DFT results

Within r2SCAN meta-GGA, monoclinic Rh<sub>3</sub>YO<sub>6</sub> (space group C2/m) is found to have a unit cell volume (Z = 2) of 248.0 Å³ and a volume per atom of 12.40 Å³.
Within HSE06 hybrid DFT, tetragonal vanadium nitride (space group I4<sub>1</sub>md) is found to have a cell volume V of 66.40 Å³ and a number of atoms in the cell of 8.
Within r²SCAN+D3(BJ), orthorhombic Bi<sub>2</sub>SeSCl<sub>2</sub> (space group Pmc2<sub>1</sub>) is found to have a unit-cell volume of 327.1 Å³ and a number of formula units Z of 2.
tetragonal LaBa<sub>4</sub>Se<sub>5</sub> (space group I4/mmm) was studied in r²SCAN+rVV10, where its cell volume equals 682.4 Å³ and its number of atoms in the cell equals 20.
Within GGA-PBE, trigonal CuCo<sub>2</sub> (space group P-3m1) is found to have a unit cell volume (Z = 1) of 33.76 Å³.
Within r2SCAN meta-GGA, beta-CdP2 (space group P43212) is found to have a conventional cell volume of 560.0 Å³, a number of atoms in the cell of 24 and a volume per atom of 23.34 Å³.
tetragonal ordered In<sub>0.75</sub>Ga<sub>0.25</sub>N (space group I-42m) was studied in HSE06 hybrid DFT, where its unit-cell volume equals 229.7 Å³ and its number of atoms in the cell equals 16.
Within GGA-PBEsol, rhombohedral AlGaBa<sub>2</sub> (space group R3m) is found to have a volume of the conventional unit cell (hexagonal axes) of 460.6 Å³ and a number of formula units Z of 3.
Within r²SCAN+rVV10, tetragonal MgCa<sub>3</sub>Se<sub>4</sub> (space group P4/mmm) is found to have a volume of the conventional unit cell of 196.3 Å³ and a number of atoms in the cell of 8.
trigonal Pb<sub>3</sub>GeSn<sub>2</sub> (space group P3m1) was studied in PET-OMat-S (machine-learned potential), where its conventional cell volume (Z = 1) equals 227.6 Å³.
Within PET-OMat-S (machine-learned potential), monoclinic GeSi<sub>2</sub>N<sub>4</sub> (space group P2<sub>1</sub>/m) is found to have a unit cell volume (Z = 2) of 158.0 Å³.
Within r²SCAN+SOC, PdSbAs (space group Pmn21) is found to have a cell volume V of 127.9 Å³ and a number of atoms in the cell of 6.
triclinic Li<sub>8</sub>V<sub>9</sub>O<sub>40</sub>As<sub>7</sub> (space group P1) was studied in r²SCAN+U, where its volume of the unit cell (Z = 1) equals 726.4 Å³.
trigonal ordered Sr<sub>0.5</sub>Ca<sub>0.5</sub>MgH<sub>4</sub> (space group P-3m1) was studied in DFT-LDA, where its cell volume V (12 atoms) equals 184.3 Å³ and its volume per atom equals 15.36 Å³.
ThIn (space group P4/mmm) was studied in r2SCAN meta-GGA, where its unit cell volume (2 atoms) equals 57.06 Å³.
Within DFT-LDA, hexagonal AlB<sub>3</sub>P<sub>4</sub> (space group P-6m2) is found to have a cell volume V of 144.1 Å³ and a number of formula units Z of 1.
Within HSE06 hybrid DFT, rhombohedral potassium azide (space group R-3m) is found to have a cell volume (hexagonal axes) of 250.6 Å³ and a number of atoms in the cell of 12.
trigonal SnInSrH (space group P3m1) was studied in PET-OMat-S (machine-learned potential), where its unit cell volume (4 atoms) equals 100.6 Å³ and its volume per atom equals 25.15 Å³.
rhombohedral lanthanum iodide (space group R-3) was studied in r²SCAN+rVV10, where its cell volume (hexagonal axes, 24 atoms) equals 1137 Å³.
Within r²SCAN+rVV10, tetragonal PtCs<sub>2</sub>Se<sub>16</sub> (space group P-4b2) is found to have a unit cell volume of 1127 Å³ and a number of formula units Z of 2.
trigonal AlGa<sub>2</sub>BP<sub>4</sub> (space group P3m1) was studied in GGA-PBEsol, where its unit-cell volume equals 144.0 Å³ and its number of atoms in the cell equals 8.
Within SOGGA11, Sn2Pb2SSe3 (space group P3m1) is found to have a unit cell volume (8 atoms) of 276.4 Å³.
Within r2SCAN meta-GGA, hexagonal SnAgBa (space group P6<sub>3</sub>/mmc) is found to have a unit-cell volume of 197.4 Å³ and a number of formula units Z of 2.
rhombohedral La<sub>2</sub>C (space group R-3m) was studied in r²SCAN+rVV10, where its unit cell volume (hexagonal axes) equals 248.8 Å³ and its number of atoms in the cell equals 9.